Simulation summary

formula  symmetry  system  observed  method  remark  result
Ca2PtGe2  P4/mbm  -  -  r2SCAN  -  D(EF) with spin-orbit interaction 0.25 per eV per atom
Ba1 O5 Rh1 Sr2(100) surface  Immm  7.6 Å film  -  PBEsol+DMFT  -  highest long-lived on-site d-electron moment in the paramagnetic (PM) phase 0.813 Bohr magnetons; max. d-shell μ_inst 1.414 Bohr magnetons
Ca1 Mg1 O6 Sr1 Te1  Pc  -  -  HSE06  -  calculated bandgap 4.87 eV
Al1 Ga3 O6  P-1  -  -  HSE06  -  ε_inf 3.42; refractive index 1.85; birefringence Δn 0.030; reflectance in the transparent region below the gap 0.089; αel 10.8 Å³ per formula unit
FePdPtCu  I-4m2  -  -  r2SCAN  -  shear elastic modulus 75.8 GPa; modulus of elasticity 202 GPa; Poisson's ratio (μ) 0.33; density 12.9 g/cc; modulus of hydrostatic compression 201 GPa; AU 1.3
Mg1 S3 Sc2  Pnma  -  -  r2SCAN  -  Sc 3d partial density of states at the Fermi level per eV per Sc atom 0.89; S 3p partial density of states at the Fermi level per eV per S atom 0.048
Cd1 Pb4 S2 Se3  R-3m  -  -  PBEsol  -  V/N 26.0 Å³/atom
Ag2 Mn1 Se4 Sn1  I-42m  on the lattice of Ag2CdSnSe4  -  HSE06  -  net spin moment 0.62 μ_B/atom
Ba2 O1 P2 Sr2  I4/mmm  -1% biaxial strain in the (001) plane  -  SevenNet-0+D3(BJ) (machine-learned potential)  -  lowest optical phonon frequency at Γ (imaginary shown as negative) 52.98 cm-1
Ge1 N4 Si1 Zn2  I-4  Li dopant on a Zn site (Li_Zn), site 2c at 0 0.5 0.25, in equilibrium with the phases into which the crystal would decompose  -  r2SCAN with HSE06 band edges  further charges may be stable  energy of defect formation with the Fermi level at the gap centre 0.88 eV
non-crystalline SiC:H (24 at.% Si, 70 at.% C and 6 at.% H, ρ = 2.014 g/cm³)  -  -  -  r2SCAN+rVV10  a learned potential made the glass  system pressure -2.9 GPa
CrV2O4  I41/a  -  -  r2SCAN+U  -  mean atomic spin moment of chromium including its induced spin density 4 Bohr magnetons; mean atomic spin moment of vanadium including its induced spin density 2 Bohr magnetons
SrAu3Sn3  Pmmn  -  -  r2SCAN  -  CIE L* 84; CIELAB a* 2; b* -2; C* value in CIELAB color space 3
Cu3Si  C2/m  -  -  r2SCAN  -  D(EF) 0.24 per eV per atom
SnVTe4  C2/m  -  -  r2SCAN+rVV10  -  D(EF) with spin-orbit interaction 0.48 per eV per atom
Ce1 K3 S6 Y2  C2/m  -  -  r2SCAN+rVV10  -  electric field gradient (EFG) Vzz at yttrium nuclei 1.89 ×10²¹ V/m²; (Vxx − Vyy)/Vzz at the Y site 0.01
tetragonal MoSi2  -  dilute Ga solute  -  r2SCAN  it replaces Si  ΔH_soln (at solute saturation) 0.11 eV; ΔV 2.4 Å³ per solute atom
Chevrel-phase YbMo6S8(01-12) surface  -  S-terminated, with half a layer of S and Mo beneath  -  r2SCAN  -  azimuthally averaged tensile surface stress 0.7 N/m
Co1 Ni3 Pt2(010) surface  Cm  3.9 Å film  -  r2SCAN  -  work function 4.65 eV
Ga4 Hg1 P4 Se1  R3m  +1.5% biaxial strain in the (0001) plane, other dimensions held  -  HSE06  -  calculated smallest direct gap 1.524 eV; E_strain 5.567 meV/atom; mean biaxial stress (tension positive) 2.629 GPa
Ba1 Cu2 Ge1 S4  I-42m  -  Ba1 Cu2 Ge1 S4 (trigonal): density = 4.473 g/cm³ (calculated from X-ray cell)  r2SCAN  elastically unstable  density 4.50 g/cc
In3 La1 Pt1  I4mm  -  -  BEEF-vdW  -  DOS within ~0.2 eV of EF 0.520 states/eV per atom; shear modulus (VRH average) 19.12 GPa; E_VRH 52.05 GPa; C11 85.28 GPa; C12 45.17 GPa; C13 56.11 GPa
Ba2 Cu2 S5 Th1(001) surface  C2/m  terminated by half a layer of S, with BaS beneath  -  r2SCAN  -  surface energy γ 0.78 J/m²
Au1 Pd6 Pu1  P4/mmm  -  -  r2SCAN  -  plasma frequency 4.16 eV; rms band velocity at the Fermi level 5.89 ×10⁵ m/s; figure of merit ρ0λ 18.6 ×10⁻¹⁶ Ω m²; ωp,min 3.56 eV; max. plasma freq. 4.43 eV; figure of merit ρλ along the optimal transport axis 17.3 ×10⁻¹⁶ Ω m²